Computed values

A neutral P vacancy in GaAl3N3P (Amm2) (64-atom cell) was studied in HSE06 hybrid DFT, where its computed maximum bandgap in the neighbourhood of the Fermi energy equals 0.364 eV, its computed occupied-unoccupied gap equals 0.364 eV, its net magnetic moment of the simulation cell (spin only) equals 1 Bohr magnetons and its highest spin magnetic moment among all atomic sites equals 0.041 Bohr magnetons.
Tl$_{4}$SeS$_{2}$ (Cmcm) was studied in r²SCAN+rVV10, where its number of 6s electrons per thallium atom in filled states equals 1.7, its occupied Tl 6s band centre relative to E$_{F}$ equals -5.26 eV, its number of 6p electrons per thallium atom in filled states equals 1.1, its number of 4p electrons per selenium atom in filled states equals 4.4, its occupied Se 4p band centre relative to E$_{F}$ equals -2.71 eV and its number of 3p electrons per sulfur atom in filled states equals 4.6.
Ca2GaSi (Amm2) was studied in r2SCAN meta-GGA, where its C$_{44}$ equals 30.3 GPa, its C$_{55}$ equals 41.3 GPa and its C$_{66}$ equals 47.0 GPa.
Within r2SCAN meta-GGA, Ba$_{2}$Cu$_{3}$O$_{4}$F$_{2}$ (I4/mmm) is found to have a Ba c-axis RMS displacement at 298 K of 0.125 Å, an rms displacement of Ba perpendicular to c at 298 K of 0.099 Å, a Cu c-axis RMS displacement at 298 K of 0.139 Å, an rms displacement of Cu perpendicular to c at 298 K of 0.067 Å, an O c-axis RMS displacement at 298 K of 0.189 Å and an rms displacement of O perpendicular to c at 298 K of 0.076 Å.
Within r2SCAN meta-GGA, FeN (F$\bar{4}$3m) is found to have a modulus of rigidity of 61 GPa and a Young's modulus of elasticity of 163 GPa.
PtSnS$_{2}$ (Pc) was studied in r²SCAN+rVV10, where its ΔH$_{f}$ equals -0.55 eV atom⁻¹.
Na$_{6}$H$_{5}$F (C2/m) was studied in r2SCAN meta-GGA, where its EFG V$_{zz}$ (F) equals 0.027 ×10²¹ V/m² and its EFG asymmetry parameter η at the F site equals 0.88.
Within r2SCAN meta-GGA, ordered Y$_{3}$PtSe$_{1.5}$S$_{0.5}$ (C2/m) is found to have a bare Drude plasma energy of 2.30 eV, a lowest principal unscreened plasma frequency of 2.05 eV, a lowest plasmon frequency of 1.62 eV, a width of the transparent window on the high-energy side of the plasmon of 0.00 eV, an absorptance averaged over the solar spectrum in the opaque limit of 60 % and a light transmittance τ$_{v}$ of a 10 nm layer of 59 %.